Simulation summary

When Pb2MgWO6 (C2221) is measured, the density is 9190 kg/m³. When cubic Pb₂MgWO₆ is calculated with DFT-r2SCAN, the ΔE_hull is 16 meV/atom, the cohesion energy is 5.32 eV/atom, the crystallographic density Dx is 9.42 g/cm^3 and the formation energy per atom including spin-orbit coupling is -2.009 eV/atom.
When Ca₂Mg₂GeSi (P4mm, no. 99) is calculated with DFT-r2SCAN (remark: without LO-TO splitting), the highest phonon wavenumber at q = 0 (without LO–TO splitting) is 312 cm⁻¹.
We ran DFT-r2SCAN on a (001)-oriented surface of Sc₅WRu₆ intermetallic (Cmmm, no. 65) (outermost layer a half-occupied layer of Sc, subsurface 3 Ru) and found that its direction-averaged surface stress (tensile positive) is 1.8 N/m.
When Mg₆AgIn₂ intermetallic (C2/m, no. 12) is calculated with DFT-r2SCAN, the volume-normalised absorption cross-section of a small spherical particle in water over 400–700 nm is 6.7 μm²/μm³ and the volume-normalised absorption cross-section of a small spherical particle in water over 700–1350 nm is 1.8 μm²/μm³.
We ran DFT-r2SCAN on Ca₂MgRh₄Ge₃ (calcium magnesium rhodium germanide) (P-4m2, no. 115) and found that its shear modulus G is 40.4 GPa, its elastic modulus is 109 GPa, its Poisson's coefficient ν is 0.35, its crystallographic density Dx is 6.77 g/cm^3, its bulk modulus is 118 GPa and its A^U is 0.32.
We ran r2SCAN with HSE06 band edges on N on O's site in Ta2O5 (Cm) (site 2a at 0.32 0 0.16, in the growth that favours it most) (remark: further charges may be stable) and found that its charge-state +3 formation energy (EF at the VB maximum) is -2.79 eV, its charge-state +2 formation energy (EF at the VB maximum) is -0.64 eV, its charge-state +1 formation energy (EF at the VB maximum) is 0.81 eV, its charge-state 0 formation energy (EF at the VB maximum) is 3.12 eV and its charge-state -1 formation energy (EF at the VB maximum) is 4.83 eV.
We ran DFT-r2SCAN on BaMgInGe₂ (barium magnesium indium germanide) (I-4m2, no. 119) (remark: metallic, and in good metals electrons carry most of the heat) and found that its K/μ is 1.85, its longitudinal elastic wave velocity (vl) is 3.89 km/s, its S-wave velocity VS is 2.18 km/s, its Debye-averaged speed of sound is 2.42 km/s, its characteristic Debye temperature Θ is 245 K and its minimum phonon thermal conductivity is 0.53 W/m-K.
We ran DFT-HSE06 on a neutral Cu vacancy in CaMg2Cu4 (I4/mmm) (28-atom cell) and found that its DOS within ~0.4 eV of EF is 0.327 states/eV per atom.